Computed values

Cu3As [P63/mmc]
functional: rev-vdW-DF2
total spin moment: 0.00 μB per formula unit

Ba3Zn2Al4 [P-6m2]
functional: r²SCAN
total spin moment: 0.19 μB per formula unit

BiSbO4 (bismuth antimonate) [Pnna]
functional: HSE06
total spin moment: 0.00 μB per formula unit

RbAu5P2 [I4/mmm]
functional: r²SCAN
total spin moment: 0.00 μB per formula unit

CuMnSe2 [P3m1]
functional: LDA
remark: another spin order may be lower
total spin moment: 4.15 μB per formula unit

Fe11Rh5 [P4/mmm]
functional: r²SCAN
total spin moment: 37.62 μB per formula unit

Mn3PdPt4 [Cmmm]
functional: r²SCAN
total spin moment: 4.23 μB per formula unit

TaNbO5 [Cm]
functional: r2SCAN+D4
total spin moment: 0.00 μB per formula unit

ScCrB4 [Cmmm]
functional: PBE
total spin moment: 0.00 μB per formula unit

CrMnSb2 [P-3m1]
functional: r²SCAN
total spin moment: 7.05 μB per formula unit

Tl2FeVS4 [P4222]
functional: HSE06
total spin moment: 0.00 μB per formula unit

MnFeCo3Ni3 [C2/m]
functional: HSE06
remark: another spin order may be lower
total spin moment: 14.89 μB per formula unit